Simulation summary

compound	functional	remark	inverse interface capacitance (electronic and ionic response) [m²/F]	interface contribution to EOT (relaxed ions) [angstrom]
film of P2₁/c La₂SiO₅(010) on P4₂/mnm IrO₂(110)	r²SCAN+rVV10	an idealized interface; this method failed its lab check	0.2	0.1
P4/nmm LaOCl(001) on Im-3m Ta(110)	r²SCAN+rVV10	an idealized interface; this method failed its lab check	-0.9	-0.3
film of Pca2₁ ZrO₂(210) on Fm3̄m Al(111)	r²SCAN+rVV10	an idealized interface; this method failed its lab check	0.2	0.1